| formula | space group | theory | remark | ΔH_f [eV atom⁻¹] | expt. |
|---|---|---|---|---|---|
| Cu₂TlAlS₃Se | P1 | DFT (LDA) | - | -0.56 | - |
| MoNiSi₂ | P4/nmm | DFT-PBEsol | - | -0.56 | - |
| C₄H₁₀INO | P2₁/c | r2SCAN+rVV10 | - | -0.29 | - |
| calcite-type VBO₃ | - | r2SCAN+U | - | -2.64 | - |
| Mg₂Ni₃Si Laves phase | - | SCAN | doubtful: it includes the strain energy of another functional's geometry | -0.49 | - |
| Ca2NiRuO6 | C2/m | DFT-r2SCAN | - | -2.01 | - |
| LaGe₃ | R-3m | DFT-r2SCAN | - | -0.47 | - |
| TlBiSnTe3 | P21/m | r2SCAN+rVV10 | - | -0.28 | - |
| MnSn2 | I4/mcm | rVV10 | - | 0.08 | formation enthalpy = -27.4 kJ/mol (tetragonal, 298 K) |
| In₂AlGaP₂As₂ | Ima2 | DFT-HSE06 | - | -0.44 | - |
| HfZrMoTe₆ | P3m1 | DFT-HSE06 | doubtful: it includes the strain energy of another functional's geometry | -0.66 | - |
| CaLa₁₄Al | P4/mmm | DFT-r2SCAN | - | -0.02 | - |
| KIn(TeO3)2 | Pnma | DFT-HSE06 | - | -1.34 | - |
| In₈Tc(PF₆)₇F₆ | P-1 | HSEsol | - | -2.54 | - |
| Cd(XeF₂)(BF₄)₂ | P2₁/c | r2SCAN+rVV10 | - | -2.48 | - |
| Nd₂Co₃Al₉ | Cmcm | DFT-r2SCAN | - | -0.49 | - |